First-principles data

Formula	Space group	Method	Result
KLaSn<sub>2</sub>O<sub>6</sub>	Amm2, #38	SevenNet-0+D3(BJ) (machine-learned potential)	cell volume 271.5 Å³; number of formula units Z 2
Y<sub>2</sub>MnCoSi<sub>2</sub>	P-4m2, #115	DFT (r2SCAN)	cell volume 110.3 Å³; number of formula units Z 1; volume per atom 18.38 Å³
PbGe<sub>3</sub>Si<sub>6</sub>	Imm2, #44	DFT-LDA	cell volume (Z = 2) 431.8 Å³
FeNiO<sub>2</sub>	P4/mmm, #123	PET-OMat-S (machine-learned potential)	cell volume (Z = 1) 40.15 Å³
In2PAs	C2/m	hybrid DFT (HSE06)	cell volume 173.8 Å³; number of formula units Z 2; volume per atom 21.73 Å³
CeCo3B2	P6/mmm, hexagonal	DFT (PBEsol)	cell volume 64.02 Å³; number of formula units Z 1
TaPdP2	Pnma	DFT (r2SCAN)	cell volume (16 atoms) 239.4 Å³
CuGeNS	P63mc	BEEF-vdW	cell volume (8 atoms) 173.7 Å³
NiHfW<sub>3</sub>O<sub>12</sub>	Pna2<sub>1</sub>, #33	hybrid DFT (HSE06)	cell volume 1223 Å³; number of atoms in the cell 68; volume per atom 17.98 Å³
NaPb5	P-421m	DFT (PBEsol)	cell volume 388.5 Å³; number of formula units Z 2
La<sub>3</sub>Pd<sub>4</sub>Ge<sub>2</sub>Si<sub>2</sub>	Immm, #71	DFT (r2SCAN)	cell volume (22 atoms) 462.4 Å³; volume per atom 21.02 Å³
Sc3AlO6	R-3	r2SCANh	cell volume (hexagonal axes) 655.2 Å³; number of atoms in the cell 60
CrFe<sub>2</sub>Pd<sub>6</sub>	Fmmm, #69	DFT (r2SCAN)	cell volume (Z = 4) 516.2 Å³; volume per atom 14.34 Å³
W<sub>2</sub>TeSe<sub>2</sub>S	P3m1, #156	r2SCAN+rVV10	cell volume (12 atoms) 253.3 Å³
MnRuP2	Pmc21	MACE-MPA-0 (machine-learned potential)	cell volume (Z = 2) 98.97 Å³; volume per atom 12.37 Å³
Ga<sub>2</sub>Al<sub>3</sub>P<sub>5</sub>	Imm2, #44	MACE-MPA-0 (machine-learned potential)	cell volume 416.0 Å³; number of formula units Z 2; volume per atom 20.80 Å³